{"formula": "MgCN2", "sg": "R-3m", "xc": "HSE06", "unit cell volume (hexagonal axes, Z = 3) [Å³]": 130.6}
{"formula": "InAlSi2S6", "sg": "I4/mcm", "xc": "r2SCAN", "volume of the unit cell [Å³]": 1068, "number of formula units Z": 4}
{"formula": "Ni6RhCr", "sg": "Fmmm", "xc": "PBEsol", "unit cell volume [Å³]": 348.0, "number of formula units Z": 4}
{"formula": "full-Heusler GaZrNi2", "xc": "r2SCAN", "conventional cell volume (16 atoms) [Å³]": 222.9, "volume per atom [Å³]": 13.93}
{"formula": "β-Zr2O9P2", "xc": "r2SCAN+rVV10", "conventional cell volume (Z = 4) [Å³]": 687.4}
{"formula": "ZnCaTeO5", "sg": "C2/c", "xc": "PBEsol", "unit cell volume (32 atoms) [Å³]": 415.7}
{"formula": "A15 NiV3", "xc": "r2SCAN", "cell volume [Å³]": 99.92, "number of formula units Z": 2}
{"formula": "IrSi2", "sg": "C2/m", "xc": "PET-OMAD-S (machine-learned potential)", "cell volume (12 atoms) [Å³]": 176.1}
{"formula": "ScHfSn", "sg": "P63/mmc", "xc": "PBEsol", "unit cell volume [Å³]": 126.0, "number of formula units Z": 2, "volume per atom [Å³]": 21.00}
{"formula": "CrF2", "sg": "P2_1/c", "xc": "r2SCAN+D4", "unit cell volume (Z = 2) [Å³]": 77.16}
{"formula": "SnSi2CGe2", "sg": "P3m1", "xc": "PET-OMat-S (machine-learned potential)", "volume of the unit cell (Z = 2) [Å³]": 240.0}
{"formula": "L10 PdPt", "sg": "P4/mmm", "xc": "PET-OMat-S (machine-learned potential)", "unit cell volume [Å³]": 30.77, "number of formula units Z": 1, "volume per atom [Å³]": 15.39}
{"formula": "AgSe2NbO7", "sg": "Cmcm", "xc": "PBE+D3(BJ)", "volume of the unit cell [Å³]": 618.6, "number of atoms in the cell": 44, "volume per atom [Å³]": 14.06}
{"formula": "N10H4B12F10", "sg": "P1", "xc": "r2SCAN", "unit cell volume (36 atoms) [Å³]": 401.0}
{"formula": "TaP", "sg": "I41md", "xc": "PBE", "unit-cell volume [Å³]": 127.4, "number of formula units Z": 4, "volume per atom [Å³]": 15.92}
{"formula": "TiHf2Te6", "sg": "P-3m1", "xc": "vdW-DF-cx", "unit cell volume (9 atoms) [Å³]": 257.2}